Computed values

W4Nb2C3Si3 (P3m1); PET-MAD-S 1.6 (machine-learned potential); average volume per atom: 12.9 Å³ per atom
KInCl3 (R3), -1% biaxial strain in the (0001) plane; DFT-r2SCAN (remark: without LO-TO splitting); maximum zone-center phonon frequency (no LO-TO splitting): 261 cm-1
tetragonal silicon(IV) oxide (SiO2) (I-42d), Si 2p3/2 core level; DFT-HSE06; binding energy EB (E_VBM = 0): 98.87 eV
monoclinic YCrMoN4 (P2/m); DFT-r2SCAN (remark: the magnetic order is undecided); largest atom-resolved magnetic moment: 1.95 μB; magnetisation μ0M: 0.35 T; magnitude of the spin polarisation of the Fermi-level density of states: 65 %; energy by which FM order is favored over the best competing order: 1 meV per magnetic atom
orthorhombic HfZrPt (Fmmm); DFT-r2SCAN; electronic DOS at the Fermi energy: 0.83 per eV per atom
tetragonal Ag2MnGeS4 (I-4); DFT-HSE06; magnetization M: 0.00 μB/atom
Mg2Pt5GaB2 (P4/mbm); DFT-r2SCAN; L* value: 79; CIELAB a* (+ red, − green): -1; colour coordinate b*: 3; chroma C*: 3
orthorhombic disilver telluride (Ag2Te) (Pmmn); DFT-r2SCAN; minimum Ag–Te interatomic distance: 2.87 Å
tetragonal La2ZrIr3Ge4 (P-4m2); DFT-r2SCAN; DOS(EF) (with SOC): 0.56 per eV per atom
monoclinic Ga2Se2S (Cc); DFT-r2SCAN (remark: signs depend on the cell's orientation); e31: -0.09 C/m²; e32: -0.17 C/m²; e33: 0.22 C/m²; e35: -0.08 C/m²
tetragonal ZrMn2Al5 (I4/mmm); DFT-r2SCAN; L* value: 78; CIELAB a* (+ red, − green): 1; colour coordinate b*: 1; chroma C*: 1
orthorhombic MnFeSi (Pnma); DFT-r2SCAN; magnetization M: 1.68 μB/atom
rhombohedral Rb3WO3F3 (R3), +3% shear deformation between [1-100] and [11-20]; DFT-HSE06; theoretical direct band gap: 6.163 eV
ScCuSi (P-62m), holes; r2SCAN with spin–orbit coupling (remark: The undoped crystal's own electrons and holes change the coefficient by 10 μV/K or more up to 10²¹ per cm³ at 300 K, up to 10²¹ at 600 K and up to 10²¹ at 900 K, and the second set's often at heavier doping and lower temperature too. Those values, of which some even have their sign reversed, hang on the overlap, and on giving electrons and holes the same relaxation time. r2SCAN can close a real gap. HSE06 gives these bands no gap); absolute Seebeck coefficient S(T = 600 K) at doping level N = 1e+18 cm⁻³: -10 uV/K; absolute Seebeck coefficient S(T = 600 K) at doping level N = 1e+19 cm⁻³: -10 uV/K; absolute Seebeck coefficient S(T = 600 K) at doping level N = 1e+20 cm⁻³: -10 uV/K; absolute Seebeck coefficient S(T = 600 K) at doping level N = 1e+21 cm⁻³: -1 uV/K
Zn3MnS4 (I-42m), double counting: following, bands: pbesol, kelvin: 600; PBEsol+DMFT at 600 K, paramagnetic; theoretical energy gap of the paramagnetic state from dynamical mean-field theory: 2.74 eV; largest long-lived local moment along one axis in paramagnetic DMFT: 4.77 μB; largest equal-time local moment along one axis in DMFT: 4.79 μB
hexagonal BiPt3O8 (P6_3mc), temp. 600 K; DFT-r2SCAN (remark: metallic, and in good metals electrons carry most of the heat; the lattice part leaves out scattering by electrons, so may be too high); phonon thermal conductivity (κph): 6.8 W/(m·K); lattice thermal conductivity κl in the absence of isotopic disorder: 6.9 W/(m·K); lattice thermal conductivity at a crystallite size of 100 nm: 4.6 W/(m·K); phonon thermal diffusivity: 2.4 mm²/s; isochoric volumetric heat capacity: 2.82 MJ/(m³ K); anharmonic phonon linewidth as a percentage of phonon frequency (weighted by heat capacity): 1.8
Ru_Ti at the C49-TiSi2(010)/Si0.5Ge0.5(001) interface, 1.62×10¹⁴ cm⁻²; DFT-HSE06 (remark: an idealized interface; the same calculation in r2SCAN failed its lab check); dopant energy at the interface minus that in bulk C49-TiSi2: -1.90 eV; change in n-type Schottky barrier height (doped − undoped): -0.02 eV
orthorhombic SrCaMgBi2 (Cmc2_1); r2SCAN+rVV10; phonon free energy Fph(50 K): 21 meV per atom; phonon free energy Fph(100 K): 14 meV per atom; phonon free energy Fph(200 K): -14 meV per atom; phonon free energy Fph(298 K): -53 meV per atom; phonon free energy Fph(600 K): -217 meV per atom; phonon free energy Fph(1000 K): -495 meV per atom
trigonal CaRhIrP2 (P3_221), 193Ir Mössbauer effect; DFT-r2SCAN; Ir isomer shift relative to Ir metal: 0.37 mm/s
trigonal PtPbBiO6 (P312), (0001) in-plane biaxial strain of +1.2%; DFT (LDA); DOS near EF (about ±0.2 eV): 0.354 states/eV per atom
orthorhombic cadmium metaborate (CdB2O4) (Cccm), +0.8% strain applied along the [100] axis; DFT-r2SCAN; lowest ω_opt(Γ) (< 0 if imaginary): 47.72 cm-1; relative permittivity εr (electronic contribution, averaged over directions): 3.257; n∞ (orientational average): 1.805
PtGe(101) (Pnma) on SrCuAs(11-20) (P6_3/mmc); r2SCAN+rVV10 (remark: this method failed a lab check: work of separation); ideal work of separation: 1.87 J/m^2
amorphous BO1.09N0.27/GaN insulator-semiconductor interface; r2SCAN with hybrid band edges (remark: a learned potential made the glass; this method failed a lab check: barrier for electrons); Ec(B1O1.09N0.27) - Ec(GaN): 4.273 eV
orthorhombic Ba3(BH4)3(BO3) (Cmc2_1); DFT-r2SCAN; formation enthalpy: -1.11 eV per atom